r2SCAN+rVV10 predicts that amorphous SiO2 on Si0.25Ge0.75(001), slab 2 of 3 (remark: not checked against measurements) has an ion-clamped dielectric constant of the film perpendicular to its plane of 2.09.
r2SCAN+rVV10 gives a tetragonal HfO$_{2}$(101)/Ir(111) junction (remark: this method missed its lab check) an ion-clamped dielectric constant of the film perpendicular to its plane of 4.77.